Calculated properties

Crystal & Symmetry & System & Functional & Remark & Result & experiment \\
\hline
monoclinic YAl$_{7}$N$_{8}$ & Cm, monoclinic & magnesium replacing aluminum, site 2a at 0.1 0 0.67 & r2SCAN with HSE06 band edges & further charges may be stable & zero-phonon line for electron capture in charge state 0 3.53 eV; lattice relaxation energy for electron capture by the 0 charge state 0.61 eV; average vibrational quantum for electron capture by a centre of charge 0 70 meV; lower-bound estimate of the Huang–Rhys parameter S for electron trapping in charge state 0 8.7; classical barrier for electron capture by multiphonon emission at a center of charge 0 3.54 eV; emission peak energy for radiative electron capture in charge state 0 2.93 eV & - \\
monoclinic Pt$_{3}$Ag$_{5}$ & C2/m, monoclinic & - & r2SCAN & - & reflectivity for light of wavelength 450 nm 61 %; reflectivity for light of wavelength 550 nm 66 %; reflectivity for light of wavelength 633 nm 67 %; reflectivity for light of wavelength 650 nm 67 % & - \\
monoclinic HgAu$_{2}$S$_{2}$ & C2/m, monoclinic & - & r2SCAN+rVV10 & - & m*$_{e}$ (∥ layers) 0.20 m0; n-type DOS effective mass 0.39 m0; effective density of states in the conduction band at 300 K 6.1e+18 per cm³; splitting between the lowest and second-lowest conduction bands 1.56 eV; effective mass (holes) 0.79 m0; hole mass m$_{h}$ along the layers 0.91 m0 & - \\
triclinic Li$_{2}$MnO$_{2}$F & P$\bar{1}$, triclinic & - & HSE06 & - & largest magnitude of the magnetisation integrated over one Mn-centred atomic sphere 3.29 μ_B & - \\
trigonal Mg$_{2}$ZrRh$_{3}$ & P$\bar{3}$m1, trigonal & - & r2SCAN & - & reflectivity for light of wavelength 450 nm 47 %; reflectivity for light of wavelength 550 nm 53 %; reflectivity for light of wavelength 633 nm 54 %; reflectivity for light of wavelength 650 nm 55 % & - \\
tetragonal Sm$_{2}$Ti$_{2}$O$_{5}$S$_{2}$ & I4/mmm, tetragonal & - & r2SCAN & - & hole effective mass m$_{h}$* in the (001) plane 0.48 m0 & - \\
tetragonal LaAcNb$_{2}$O$_{8}$ & I$\bar{4}$, tetragonal & - & r2SCAN & - & energy above hull (E$_{hull}$) 5 meV/atom; cohesive energy per atom 7.01 eV atom⁻¹; ρ$_{calc}$ 6.39 g/cm^3; formation energy per atom including spin-orbit coupling -3.419 eV atom⁻¹ & - \\
cubic Zr$_{2}$RuPd & Fm$\bar{3}$m, cubic & - & optB88-vdW & - & minimum optical phonon frequency ω$_{min}$ at the Γ point (imaginary modes negative) 110.5 cm-1 & - \\
CaTaAsO6 & P-31c & at 300 K & r2SCAN & - & median mean free path of heat carriers 28 nm; thermal-conductivity-weighted median phonon group velocity 2.9 km s⁻¹; median phonon scattering time for heat-carrying modes 10 ps & - \\
Ga$_{2}$AsP(100) [P$\bar{4}$m2] [zincblende (110)] with a CoAl(110) [Pm$\bar{3}$m] overlayer, fit 3 & - & - & r2SCAN+rVV10 with HSE06 band edges & this method failed a lab check: a barrier's change between two metals on one substrate & E$_{c}$ − E$_{F}$ at the interface 0.855 eV; E$_{F}$ − E$_{v}$ at the interface 0.905 eV & - \\
KAg3VTe4 & R3m & - & r2SCAN+rVV10 & - & DOS(E$_{F}$) (with SOC) 0.34 per eV per atom & - \\
LaO & P63/m & - & r2SCAN+rVV10 & - & energy above hull (E$_{hull}$) 124 meV/atom; cohesive energy per atom 6.55 eV atom⁻¹; ρ$_{calc}$ 5.15 g/cm^3 & - \\
trigonal ThCuSnH & P$\bar{3}$m1, trigonal & - & HSE06 & - & calculated band gap in the presence of spin-orbit coupling 0.00 eV & - \\
cubic strontium aluminum niobate & Fm$\bar{3}$m, cubic & - & HSE06+D3 & of the electrons alone, at long wavelengths & refractive index (RI) 2.01; linear birefringence 0.000 & - \\
orthorhombic BaSrHgP$_{2}$ & Cmc2$_{1}$, orthorhombic & - & PET-OMat-S (machine-learned potential) & - & minimum optical phonon frequency ω$_{min}$ at the Γ point (imaginary modes negative) 46.46 cm-1 & - \\
tetragonal TaMn$_{2}$Ga & P4/mmm, tetragonal & +1.2% biaxial strain in the (001) plane & PBEsol & - & strain component in the direction normal to (001) -1.619 % & - \\
melt-quenched amorphous Ga$_{26}$S$_{74}$ & - & - & r2SCAN+rVV10 & a learned potential made the glass & harmonic phonon specific heat at 500 K 0.569 J/g·K; harmonic phonon specific heat at 600 K 0.577 J/g·K & - \\
tetragonal Ca$_{2}$Rh$_{3}$PtSb$_{4}$ & P$\bar{4}$m2, tetragonal & - & r2SCAN & - & reflectivity for light of wavelength 450 nm 34 %; reflectivity for light of wavelength 550 nm 45 %; reflectivity for light of wavelength 633 nm 50 %; reflectivity for light of wavelength 650 nm 53 % & - \\
monoclinic NiSnF$_{6}$ & C2/m, monoclinic & - & r2SCAN+U & - & formation energy per atom -2.58 eV atom⁻¹ & - \\
orthorhombic Ti$_{6}$Co$_{5}$Rh & Immm, orthorhombic & - & r2SCAN & - & n(Ti 3d) per atom summed over filled states 2.9; titanium 3d band centre (filled states only, Fermi level at zero) -2.38 eV; n(Co 3d) per atom summed over filled states 7.8; cobalt 3d band centre (filled states only, Fermi level at zero) -2.66 eV; n(Rh 4d) per atom summed over filled states 8.3; rhodium 4d band centre (filled states only, Fermi level at zero) -3.76 eV & - \\
orthorhombic Mo$_{2}$RhIr$_{5}$ & Amm2, orthorhombic & - & r2SCAN & - & interband ε$_{2}$ at 3 eV 40; interband ε$_{2}$ at 5 eV 11 & - \\
triclinic trivanadium pentoxide & P$\bar{1}$, triclinic & - & r2SCAN+U fit to orders & - & width of the magnon spectrum from mapping the energies of magnetic orders onto a spin model 180 meV; θ$_{CW}$ (fit to energies of magnetic configurations) 167 K; mean-field Curie temperature from energy mapping 225 K; spin wave stiffness coefficient from exchange constants fitted to spin configurations 62 meV Å² & V3O5 (C2/c): Curie-Weiss temperature -97 K (fit above the metal-insulator transition) \\
orthorhombic Cs$_{4}$Os$_{2}$OCl$_{10}$ & Pbca, orthorhombic & - & r2SCAN+rVV10 shifted to the HSE06 gap & - & n$_{a}$(589 nm) 3.38; n$_{b}$(589 nm) 4.03; RI at 589 nm (along c) 2.74 & - \\
Ir(001) on a VN(110) substrate & - & - & r2SCAN+rVV10 & - & interface separation energy 4.11 J m⁻²; work of adhesion (capped at twice the metal surface energy) 4.11 J m⁻²; contact angle θ 81 °; film–substrate separation 1.89 Å & - \\